Simulation summary

compound	symmetry	system	functional	remark	result
palladseite (Pd<sub>17</sub>Se<sub>15</sub>)	-	-	r2SCAN	-	reflectivity at 450 nm 42 %; reflectivity at 550 nm 46 %; reflectivity at 633 nm 46 %; reflectivity at 650 nm 46 %
CdGeN2	Pna21	Ge vacancy	HSE06	further charges may be stable	trap level E<sub>t</sub> − E<sub>v</sub> (2+/0) 1.62 eV; trap depth E<sub>c</sub> − E<sub>t</sub> (2+/0) 0.65 eV
rhombohedral MgHfSn<sub>2</sub>	R-3m	-	r2SCAN	-	CIELAB lightness 83; redness (a*) -1; b* -1; chroma C* 1
trigonal MgTcF<sub>6</sub>	P-31c	-	r2SCAN	-	in-plane electron effective mass m*<sub>ab</sub> 21 mₑ